{"formula": "U3O8", "sg": "P-62m", "xc": "MACE-MPA-0 (machine-learned potential)", "unit cell volume (11 atoms) [Å³]": 169.8}
{"formula": "indium gallium sulfide InGaS₃", "sg": "P6₃/mmc, no. 194", "xc": "PBE", "unit cell volume (Z = 2) [Å³]": 218.3}
{"formula": "defect pyrochlore AgSbO₃", "xc": "PBEsol", "unit cell volume [Å³]": 1090, "number of formula units Z": 16, "volume per atom [Å³]": 13.63}
{"formula": "PbO2", "sg": "I41/amd", "xc": "r²SCAN", "unit cell volume [Å³]": 192.1, "number of formula units Z": 4}
{"formula": "Pt-Ni-Al compound PtNi₃Al₄", "sg": "R3, no. 146", "xc": "PBEsol", "unit cell volume (hexagonal axes, Z = 3) [Å³]": 304.2}
{"formula": "C₁₂H₈FeN₄S₂", "sg": "C2/c, no. 15", "xc": "r²SCAN+rVV10", "unit cell volume [Å³]": 1220, "number of formula units Z": 4}
{"formula": "cesium palladium iodide Cs₂PdI₆", "sg": "I4/mmm, no. 139", "xc": "PBEsol", "unit cell volume (Z = 2) [Å³]": 701.5}
{"formula": "francium copper vanadium sulfide Fr₂CuVS₄", "sg": "Fddd, no. 70", "xc": "r²SCAN+rVV10", "unit cell volume (64 atoms) [Å³]": 1887}
{"formula": "Mg-Ta-Ir compound MgTaIr₂", "sg": "P4/mmm, no. 123", "xc": "PET-OMAD-S (machine-learned potential)", "unit cell volume [Å³]": 61.51, "number of atoms in the cell": 4, "volume per atom [Å³]": 15.38}
{"formula": "W5Mo", "sg": "P4/mmm", "xc": "EAM (force field)", "unit cell volume [Å³]": 95.21, "number of atoms in the cell": 6}
{"formula": "hafnium zinc phosphide HfZnP", "sg": "P3m1, no. 156", "xc": "r²SCAN+rVV10", "unit cell volume (78 atoms) [Å³]": 1346, "volume per atom [Å³]": 17.25}
{"formula": "Na-Ga compound NaGa₄", "sg": "I4/mmm, no. 139", "xc": "PBEsol", "unit cell volume (Z = 2) [Å³]": 199.0}
{"formula": "Nb₃CN₂", "sg": "Immm, no. 71", "xc": "PET-MAD-S 1.6 (machine-learned potential)", "unit cell volume (Z = 2) [Å³]": 132.8}
{"formula": "Ba-Au-In compound BaAuIn", "sg": "P-6m2, no. 187", "xc": "r²SCAN", "unit cell volume (3 atoms) [Å³]": 93.72}
{"formula": "RbZnScF6", "sg": "P4/nmm", "xc": "r²SCAN", "unit cell volume (Z = 2) [Å³]": 271.3, "volume per atom [Å³]": 15.07}
{"formula": "SnPb₂CGe₂", "sg": "I-4m2, no. 119", "xc": "PBEsol", "unit cell volume (Z = 2) [Å³]": 311.6}
{"formula": "full-Heusler Li₂CaSn", "xc": "r²SCAN", "unit cell volume (16 atoms) [Å³]": 331.2}
{"formula": "sodium silver oxide NaAgO₂", "sg": "C2/m, no. 12", "xc": "HSE06", "unit cell volume (Z = 2) [Å³]": 105.4}
{"formula": "RbLa3O5", "sg": "R3m", "xc": "r²SCAN", "unit cell volume (hexagonal axes, Z = 3) [Å³]": 495.2}
{"formula": "C₃H₆IN₃S₂", "sg": "C2/c, no. 15", "xc": "r²SCAN+rVV10", "unit cell volume [Å³]": 1590, "number of atoms in the cell": 120}
{"formula": "SrGe2", "sg": "P6/mmm", "xc": "r²SCAN", "unit cell volume (3 atoms) [Å³]": 76.94, "volume per atom [Å³]": 25.65}
{"formula": "Ta2W3Si10", "sg": "I4/mmm", "xc": "optB88-vdW", "unit cell volume (Z = 2) [Å³]": 426.9, "volume per atom [Å³]": 14.23}
{"formula": "Ta-Nb-Al compound TaNbAl₆", "sg": "C2/m, no. 12", "xc": "MACE-MPA-0 (machine-learned potential)", "unit cell volume [Å³]": 245.5, "number of formula units Z": 2}
{"formula": "NaBaSF", "sg": "P4/nmm, no. 129", "xc": "r²SCAN", "unit cell volume (Z = 2) [Å³]": 180.5}
{"formula": "Cd₂GeSe₄", "sg": "I-42m, no. 121", "xc": "PET-MAD-S 1.6 (machine-learned potential)", "unit cell volume [Å³]": 401.3, "number of atoms in the cell": 14}
{"formula": "Pd-Cu-Sn compound PdCuSn₂", "sg": "R3, no. 146", "xc": "PBEsol", "unit cell volume (hexagonal axes, 36 atoms) [Å³]": 687.7}
{"formula": "KZr2Se4", "sg": "Cmcm", "xc": "r²SCAN+rVV10", "unit cell volume [Å³]": 694.1, "number of formula units Z": 4}
{"formula": "Sc₃BN", "sg": "P-3m1, no. 164", "xc": "r²SCAN", "unit cell volume (10 atoms) [Å³]": 149.8}
{"formula": "γ-ZrH", "sg": "P42/mmc", "xc": "PBEsol", "unit cell volume (Z = 2) [Å³]": 50.84, "volume per atom [Å³]": 12.71}
{"formula": "Ru", "sg": "P6₃/mmc, no. 194", "xc": "GFN1-xTB (tight binding)", "unit cell volume [Å³]": 56.41, "number of atoms in the cell": 4}
{"formula": "CaLuNiGe3", "sg": "Cmmm", "xc": "r²SCAN", "unit cell volume [Å³]": 472.3, "number of atoms in the cell": 24}
{"formula": "Nb-Co compound Nb₅Co₂", "sg": "I4/mmm, no. 139", "xc": "HSEsol", "unit cell volume [Å³]": 213.5, "number of formula units Z": 2, "volume per atom [Å³]": 15.25}